## Fe(OH)Br [C2/m]
r²SCAN+U+rVV10 results
in-plane effective electron mass m*_e,∥: 5.6 m₀
electron effective mass for density of states calculations: 8.1 m₀
CB effective density of states at 300 K: 5.8e+20 per cm³
spacing of the two lowest conduction bands in the spin channel of the CBM: 0.00 eV
m_h*: 15 m₀
in-plane hole mass: 17 m₀

## Hg2ReO5 [P-1]
r²SCAN+rVV10 results
in-plane effective electron mass m*_e,∥: 0.42 m₀
electron effective mass for density of states calculations: 0.59 m₀
CB effective density of states at 300 K: 1.1e+19 per cm³
energy difference between the first and second conduction bands: 1.15 eV
m_h*: 2.6 m₀
in-plane hole mass: 3.0 m₀